Ga3NPSb [P1]
functional: SG4
cell volume V (Z = 1): 112.7 Å³
volume per atom: 18.79 Å³